With VASP (PBEsol), we obtain for the 4H polytype of SiC containing 10^19.2 Al dopant atoms/cm³ after growth at 1600 °C with anion share 1 a log10 of the holes per cm³ of 18.44, an acceptor level of 0.160 eV, a log10 of the compensating charge per cm³ of 13.35 and a supersaturation of -0.652 eV.
With our DFT code (r2SCAN), we obtain for tantalum-doped WS2 with a dopant concentration of 10^17 cm⁻³, grown at 900 °C and anion share 0 a log10 of the holes per cm³ of 16.80, an acceptor level of 0.110 eV and a supersaturation of -1.49 eV.
Calculations on niobium-doped WSe2 with a dopant concentration of 10^20.65 cm⁻³, annealed at 775 °C after growth at 1100 °C, an anion share of 0.55 and a hydrogen partial pressure of 10^−3 bar with HSE06 defect energies in mass action yield a log10 of the holes per cm³ of 20.65, a log10 of the solubility per cm³ of 21.03 and a supersaturation of -0.260 eV.
With our DFT code (r2SCAN), we obtain for Si, doped with 10^19.75 cm⁻³ Ga and 10^16 cm⁻³ P, grown at 1200 °C with 10^−4 bar of hydrogen, annealed at 600 °C a log10 of the holes per cm³ of 19.75, a log10 of the solubility per cm³ of 20.51 and a supersaturation of -0.378 eV.